Compound; Space group; System; Method; Remark; Result
ScCr6P4; P-6m2; -; r²SCAN; -; "mean Bader charge (Sc) 1.63 e; mean Bader charge (Cr) 0.74 e; mean Bader charge (P) -1.51 e"
CsK2Na3Cl6; C2/m; -; r2SCAN+rVV10; -; "mean Bader charge (Cs) 0.83 e; mean Bader charge (K) 0.85 e; mean Bader charge (Na) 0.89 e; mean Bader charge (Cl) -0.86 e"
RbNaZnS2; C2/c; -; r²SCAN; -; "lowest optical phonon at the zone centre (negative if imaginary) 39.71 cm⁻¹; mean electronic relative permittivity 3.714; long-wavelength refractive index (mean over directions) 1.927"
La5IrSb2; Pnma; -; r2SCAN+rVV10; -; "nearest neighbours (La–Ir) 2.89 Å; nearest neighbours (La–Sb) 3.29 Å"
GdScO2; R-3m; under an applied pressure of 12 GPa; MACE-MPA-0 (machine-learned potential); without LO-TO splitting; highest zone-center phonon 643 cm-1
ordered ZrAs0.75P0.25; R-3m; -; r²SCAN; -; "interband ε2 (3 eV) 12; interband ε2 (5 eV) 11"
ScPtBi; F-43m; electrons; HSE06 + SOC; -; "highest power factor over relaxation time (with a coefficient of at least 100 microvolt per K, 300 K) 1.9 ×10¹⁰ W/(m K² s); highest power factor over relaxation time (with a coefficient of at least 100 microvolt per K, 600 K) 8.3 ×10¹⁰ W/(m K² s)"
Ba3Zn3Bi; P63/m; -; r²SCAN; -; "states at the Fermi level per eV per atom of its element (Ba 5d) 0.58; states at the Fermi level per eV per atom of its element (Zn 3d) 0.004; states at the Fermi level per eV per atom of its element (Bi 6s) 0.016; states at the Fermi level per eV per atom of its element (Bi 6p) 0.13"
YPd5Al2; I4/mmm; -; r²SCAN; -; formation energy -0.96 eV/atom
Y3AuGa3; C2/m; -; r²SCAN; -; "plasma frequency 2.36 eV; rms Fermi velocity 3.59 ×10⁵ m/s; resistivity times mean free path 34.6 ×10⁻¹⁶ Ω m²; lowest plasma frequency 1.69 eV; highest plasma frequency 3.10 eV; resistivity times mean free path along best axis 21.7 ×10⁻¹⁶ Ω m²"
Sn4GeTe4Se; R3m; holes; HSE06 + SOC; -; "Seebeck coefficient at 900 K (doping 1e+18 per cm³) -32 μV/K; Seebeck coefficient at 900 K (doping 1e+19 per cm³) 60 μV/K; Seebeck coefficient at 900 K (doping 1e+20 per cm³) 186 μV/K"
zinc-blende BeS; F-43m; holes; r2SCAN + SOC; -; "Seebeck coefficient at 300 K (doping 1e+18 per cm³) 568 μV/K; Seebeck coefficient at 300 K (doping 1e+19 per cm³) 372 μV/K; Seebeck coefficient at 300 K (doping 1e+20 per cm³) 193 μV/K; Seebeck coefficient at 300 K (doping 1e+21 per cm³) 67 μV/K"
Li4AgCu3F12; Im-3; -; r2SCAN+U; -; "unscreened plasma energy of free electrons 0.99 eV; lowest plasmon 0.69 eV; width of clear window above plasmon 0.67 eV; sunlight absorbed by an opaque piece 92 %; daylight through a 10 nm film 92 %; mean interband ε2 from 800 to 2500 nm 0.40"
ordered In0.5Ga0.5Te; P3m1; (0001) in-plane biaxial strain of -2.4%; HSEsol; -; calculated smallest direct gap 1.393 eV
Li2TlPBr6; R-3; -; PET-OMat-S (machine-learned potential); -; "elastic constant C44 5.10 GPa; Poisson's ratio (Hill average) 0.277; longitudinal speed of sound in a polycrystal 2.482 km/s; transverse speed of sound in a polycrystal 1.378 km/s; elastic Debye temperature 145.4 K"
Ba3SrSi8O8N8; P1; electrons; r2SCAN + SOC; -; "highest power factor over relaxation time (300 K) 4.2 ×10¹⁰ W/(m K² s); highest power factor over relaxation time (600 K) 7.9 ×10¹⁰ W/(m K² s); highest power factor over relaxation time (900 K) 11 ×10¹⁰ W/(m K² s)"
SrNiPdZn; R3m; -; r²SCAN; -; "permittivity at 633 nm (ε1) -3.9; permittivity at 633 nm (ε2) 13"
Mo3PN4; R3m; -; r2SCAN+rVV10; -; magnetic moment 0.01 μB/atom
RbTlW2O8; P-3m1; -; r²SCAN; -; "energy above hull 59 meV/atom; cohesive energy 5.44 eV/atom; density 5.55 g/cm³; formation energy with spin-orbit coupling -1.966 eV/atom"
Ti2Pd2Zn; P4/mbm; -; r²SCAN; -; formation energy -0.43 eV/atom
CeTeCl; Pnma; -; r2SCAN+rVV10; -; distance to the next valence band of its spin 0.00 eV
orthorhombic CaZrO3; Pnma; aluminum substituting for zirconium, under the most favorable growth conditions for the defect; r2SCAN with HSE06 band edges; further charges may be stable; "formation energy with Fermi level at valence band top (charge +3) -1.20 eV; formation energy with Fermi level at valence band top (charge +2) -0.08 eV; formation energy with Fermi level at valence band top (charge +1) 0.89 eV; formation energy with Fermi level at valence band top (charge 0) 1.86 eV; formation energy with Fermi level at valence band top (charge -1) 3.10 eV"
Sr3LaV2O8; Amm2; -; r2SCAN+U; -; "field gradient Vzz (La) -14.0 ×10²¹ V/m²; field gradient's asymmetry (La) 0.04; quadrupole coupling size (La) 69.7 MHz; highest NQR line (La) 14.9 MHz"
Bi4Ti3O12; Pc; chlorine substituting for oxygen, at (0.22, 0.3, 0.19), Wyckoff 2a; r2SCAN with HSE06 band edges; further charges may be stable; "unpaired electrons (charge +1) 0.00; unpaired electrons (charge 0) 1"